First-principles data

formula; space group; case; method; remark; result
LaMgIr; P-62m; -; r²SCAN; -; "d_NN(Mg–Ir) 2.74 Å; d_NN(La–Ir) 3.07 Å"
Ag4ZnGa; Pmm2; -; r²SCAN; -; "colour parameter L* 88; a* 4; CIELAB b* 4; C*_ab 6"
TaCrIr10; C2/m; -; SevenNet-0 (machine-learned potential); without LO-TO splitting; highest optical phonon frequency at Γ 200 cm⁻¹
AuGa2 on BAs(110); -; -; r²SCAN; -; interface energy per unit area 1.06 J/m^2
Ca5In2Si2; Cmce; -; r²SCAN; -; cell volume per atom 28 A^3/atom
melt-quenched amorphous SnO2-ZnO-In2O3 (40 mol% ZnO and 11.1 mol% In2O3, balance SnO2); -; -; r²SCAN; a learned potential made the glass; static relative permittivity 13.3
Pb5CdSe6; C2/m; (010) surface, 19.1 Å film; BLYP; -; surface ionisation energy 4.3 eV
TaMn2B4; Immm; -; PBEsol; -; "current-weighted electron mean free path at 300 K 14 nm; conductivity spin polarization (σ_maj − σ_min)/(σ_maj + σ_min) 40 %"